DFT results

SrLaCuTeS2 [Cmcm] by r2SCAN+rVV10 and r2SCAN => Fröhlich α (electrons) 1.97, electron polaron stabilization energy 54 meV, electron effective mass including polaronic renormalisation 1.3 m₀, Fröhlich electron-phonon coupling parameter for holes 2.08, hole polaron stabilization energy 57 meV, polaron-renormalized hole effective mass 1.3 m₀
Ti5Co4Ir [P4/mmm] by r2SCAN meta-GGA => K_0 177 GPa
orthorhombic platinum dioxide (010) on rhombohedral lanthanum aluminate (10-14) by r2SCAN+rVV10 => work of separation 2.82 J m-2, minimum distance across the interface d_min 1.90 Å, interfacial dipole 2.39 eV
Mo2Nb3N5 [P-6m2] by DFT-LDA => theoretical band-gap energy 0.00 eV
Sr9Cu2Zn4O14 [C2/m], Cu-on-Zn antisite (CuZn), most favourable growth environment for this defect, position 4i, (x, y, z) = (0.4, 0, 0.46) by r2SCAN with HSE06 band edges (remark: further charges may be stable) => formation energy with the Fermi level at midgap 0.72 eV
PbRuF7 [P-1] by r2SCAN+rVV10 => Curie–Weiss θ -13 K
HfTiFe4 [F-43m] by r2SCAN meta-GGA (remark: doubtful) => formation energy per atom -0.24 eV atom⁻¹
R-3c AlF3(0001) on C2/c Ta2O5(100) by r2SCAN+rVV10 with HSE06 band edges => valence band lineup (AlF3 measured from Ta2O5) -3.21 eV, conduction band lineup (AlF3 measured from Ta2O5) 2.85 eV
CaYZnAl [P4mm] by r2SCAN meta-GGA => plasma energy ħω_p 3.95 eV, rms Fermi velocity ⟨v_F²⟩^(1/2) 5.72 ×10⁵ m/s, ρλ 18.9 ×10⁻¹⁶ Ω m², min. plasma freq. 3.60 eV, largest principal plasma frequency 4.11 eV, product of resistivity and electron mean free path along the most favourable axis 17.3 ×10⁻¹⁶ Ω m²
Sc4Bi2AsSe [P2/m] by r2SCAN meta-GGA => perceptual lightness L* 70, CIELAB a* (+ red, − green) -2, CIELAB b* (+ yellow, − blue) -3, CIE 1976 a,b chroma 4
MnNi5 [Cmmm], compare: mixture by RPBE => volume calculated with the RPBE functional 11.58 Å³ per atom, ΔE_f (RPBE) -0.085 eV atom⁻¹, largest magnetic moment on any atom in GGA-RPBE 3.32 μ_B
MgRh2P [Pnma] by r2SCAN meta-GGA => absorption cross section per particle volume (C_abs/V) for a small sphere immersed in water, 400 to 700 nm 19 μm²/μm³, absorption cross section per particle volume (C_abs/V) for a small sphere immersed in water, 700 to 1350 nm 5.9 μm²/μm³
CaYIO6 [P-31c] by r2SCAN shifted to the HSE06 gap => long-wavelength refractive index 1.81, high-frequency relative permittivity 3.26, 589 nm refractive index 1.83, birefringence in the long-wavelength limit 0.077, birefringence value (Δn) at λ = 589 nm 0.081, V_d 46
Na3Er3TeS8 [R-3m] by r2SCAN meta-GGA (remark: 4f levels left out) => energy above the ground-state hull 17 meV atom⁻¹, D_calc 4.49 g/cm3, ΔE_f with SOC -1.698 eV atom⁻¹
Fe2Te3Se [Pm] by r2SCAN meta-GGA => second-order elastic constant C46 -1.3 GPa
La2Mg4RhAg [Amm2] by r2SCAN meta-GGA => hyperbolic spectral bandwidth Δ(ħω) 0.00 eV, mean ε2 over 800–2500 nm (interband only, no Drude term) 36